r2SCAN meta-GGA gives rhombohedral CoCrN2 (No. 160) a reflectance (450 nm) of 47 %, a reflectance (550 nm) of 49 %, a reflectance (633 nm) of 50 % and a reflectance (650 nm) of 49 %.
r2SCAN meta-GGA predicts that rhombohedral ordered Rh2As0.5P0.5 (No. 166) has a plasma frequency of 6.21 eV, a rms Fermi velocity of 8.19 ×10⁵ m/s, a resistivity times mean free path of 10.6 ×10⁻¹⁶ Ω m², a lowest plasma frequency of 5.90 eV, a highest plasma frequency of 6.36 eV and a resistivity times mean free path along best axis of 10.1 ×10⁻¹⁶ Ω m².